According to r²SCAN+rVV10, CoF2(110) deposited on TaON(11-1) has an interfacial work of separation of 1.96 J/m^2, a shortest nearest-neighbor distance across the interface of 1.96 Å and an interface dipole Δ of 0.640 eV.
According to r²SCAN, AgZnPdF6 (space group C2/c, no. 15) has a conduction-band effective mass of 5.10 m0.